Compound, Space group, Theory, Result
Hf2CBi, "P63/mmc, hexagonal", r2SCAN, volume of the unit cell (Z = 2) 145.1 Å³
Sc4AsTe4, C2/m, LDA, cell volume V 444.0 Å³; number of atoms in the cell 18
epsilon-Au3In, -, r2SCAN, unit-cell volume (8 atoms) 147.2 Å³; volume per atom 18.40 Å³
calcite-type ferric borate, "R-3c, rhombohedral", HSE06, "conventional cell volume (hexagonal axes, Z = 6) 268.5 Å³"
YCuSeS, P21/c, r2SCAN+D4, unit cell volume 310.9 Å³; number of atoms in the cell 16
Fe2P-type palladium silicide, -, PET-OMAD-S (machine-learned potential), cell volume V 124.9 Å³; number of formula units Z 3
Cs2CaMg2Te4, C2/m, PBEsol, cell volume V 661.4 Å³; number of formula units Z 2
Zr5Se4, "I4/m, tetragonal", r2SCAN, cell volume V 400.1 Å³; number of formula units Z 2
BiInS3, "P21/m, monoclinic", PBEsol, volume of the unit cell (Z = 2) 250.2 Å³; volume per atom 25.02 Å³
Pa2Ru3Si, "R-3m, rhombohedral", r2SCAN, "unit-cell volume (hexagonal axes, 18 atoms) 307.1 Å³"
SnSi3O8, P3, HSE06, unit cell volume (12 atoms) 212.0 Å³
Ti3Ni4Be5, "C2/m, monoclinic", r2SCAN, unit cell volume (Z = 2) 260.2 Å³
MnSi, Pm-3m, rMS-RPBEl, unit cell volume 21.35 Å³; number of atoms in the cell 2; volume per atom 10.68 Å³
Cs6CuZnCl10, "I-42m, tetragonal", PBEsol, unit cell volume (36 atoms) 1193 Å³; volume per atom 33.13 Å³
stannite Cu2ZnSiTe4, I-42m, r2SCAN+rVV10, volume of the unit cell 418.9 Å³; number of atoms in the cell 16
K2Cu, P6/mmm, LDA, unit-cell volume (Z = 1) 94.36 Å³